Simulation summary

With SevenNet-l3i5 (machine-learned potential), we obtain for tetragonal SnPtCa (P4/nmm, no. 129) a unit cell volume of 152.4 Å³ and a number of formula units Z of 2.
Calculations on triclinic CoV₅P₆O₂₄ (P1, no. 1) with r2SCAN+U yield a unit cell volume of 427.7 Å³ and a number of atoms in the cell of 36.
Calculations on monoclinic PSe₂ (C2, no. 5) with optB86b-vdW yield a unit cell volume (24 atoms) of 601.7 Å³.
Calculations on trigonal Sr₃SiSe (P3m1, no. 156) with MACE-MPA-0 (machine-learned potential) yield a unit cell volume (Z = 1) of 176.7 Å³.
With r2SCAN+U, we obtain for monoclinic MnCoRbO₄ (P2₁/m, no. 11) a unit cell volume (14 atoms) of 184.9 Å³ and a volume per atom of 13.21 Å³.
With r²SCAN, we obtain for Ag2MgGeO4 (C2/m) a unit cell volume of 191.2 Å³ and a number of atoms in the cell of 16.
Calculations on orthorhombic CdCa₂Sb₂ (Cmc2₁, no. 36) with PET-MAD-S 1.6+D3(BJ) (machine-learned potential) yield a unit cell volume of 576.0 Å³ and a number of atoms in the cell of 20.
With r²SCAN, we obtain for BaPtO3 (P63/mmc) a unit cell volume (10 atoms) of 153.3 Å³.
Calculations on monoclinic Au₂AgKSe₂ (C2/m, no. 12) with r2SCAN+D3(BJ)-ATM yield a unit cell volume (Z = 2) of 331.5 Å³ and a volume per atom of 27.62 Å³.
Calculations on Sr4TeSe3 (R-3m) with SevenNet-l3i5 (machine-learned potential) yield a unit cell volume (hexagonal axes) of 789.0 Å³ and a number of formula units Z of 3.
Calculations on hexagonal TaLiO₂ (P6₃/mmc, no. 194) with PBEsol yield a unit cell volume of 75.21 Å³, a number of atoms in the cell of 8 and a volume per atom of 9.401 Å³.
With r²SCAN, we obtain for trigonal Ga₄In₂Ba₃ (P3m1, no. 156) a unit cell volume of 566.8 Å³, a number of formula units Z of 2 and a volume per atom of 31.49 Å³.
With r²SCAN, we obtain for tetragonal Zn₂HgMg₂S₅ (I-4m2, no. 119) a unit cell volume of 439.4 Å³, a number of atoms in the cell of 20 and a volume per atom of 21.97 Å³.
With LDA, we obtain for cubic lead (Pb) (Fm-3m, no. 225) a unit cell volume (4 atoms) of 115.6 Å³.
Calculations on monoclinic Zn₃Pt₄Sc₂ (C2/m, no. 12) with PET-OMat-S (machine-learned potential) yield a unit cell volume of 286.8 Å³ and a number of atoms in the cell of 18.
With r²SCAN, we obtain for tetragonal Ir₂VTi₅ (P-4m2, no. 115) a unit cell volume (Z = 1) of 122.1 Å³.
Calculations on tetragonal AlGaOs (I4mm, no. 107) with PBEsol yield a unit cell volume (Z = 2) of 82.89 Å³.
With r²SCAN, we obtain for monoclinic Sn₂LiNa₃O₆ (C2/m, no. 12) a unit cell volume of 277.4 Å³, a number of formula units Z of 2 and a volume per atom of 11.56 Å³.
With PBEsol, we obtain for MnSe (Cmcm) (remark: not the ground state; doubtful: it relaxed to a cell whose proportions differ from the given one's by over 8%) a unit cell volume of 139.6 Å³, a number of formula units Z of 4 and a volume per atom of 17.45 Å³.
Calculations on triclinic Cs₂SiO₄H₂ (P-1, no. 2) with r²SCAN yield a unit cell volume (18 atoms) of 293.2 Å³ and a volume per atom of 16.29 Å³.
With r²SCAN, we obtain for rhombohedral Ni₃RuLu₂ (R-3m, no. 166) a unit cell volume (hexagonal axes) of 269.9 Å³ and a number of atoms in the cell of 18.
Calculations on monoclinic Al₂Mn₂Ge (C2/m, no. 12) with r²SCAN yield a unit cell volume (10 atoms) of 154.6 Å³.
Calculations on hexagonal Na₆SeS₅ (P-62m, no. 189) with r2SCAN+rVV10 yield a unit cell volume (24 atoms) of 525.6 Å³.
Calculations on ScOs2O6 (C2/m) with r²SCAN yield a unit cell volume (18 atoms) of 202.0 Å³.